First-principles data

AsP3 [No. 146] was studied in LDA, where its unit cell volume (hexagonal axes, 12 atoms) equals 227.8 Å³.

Pb5C3Ge2 [P3m1] was studied in WC, where its volume of the unit cell equals 233.2 Å³, its number of atoms in the cell equals 10 and its volume per atom equals 23.32 Å³.

Within r2SCAN+rVV10, Hg2PaCl5 [I4/mmm] is found to have a unit cell volume (Z = 2) of 505.3 Å³ and a volume per atom of 31.58 Å³.

Within PET-MAD-S 1.6 (machine-learned potential), MgBeCd4Se2Te4 [C2] is found to have a cell volume V (24 atoms) of 725.4 Å³.